Calculated properties

| formula | symmetry | system | method | result |
|---|---|---|---|---|
| Sr4HgSn2 | R-3m | - | GGA-PBE | volume 37.6 Å^3/atom |
| CuY2KS4 | Cmcm, orthorhombic | - | GGA-PBE | formation energy from the elements -1.69 eV per atom |
| MoTiS4 | P-6m2, hexagonal | - | PBE+D3(BJ) | density of electronic states g(E) within roughly 0.4 eV on either side of the Fermi level 0.221 states/eV per atom |
| GaTe | R3m, rhombohedral | 2D slab, 2 ML | optB88-vdW | cleaving energy 0.30 J m⁻² |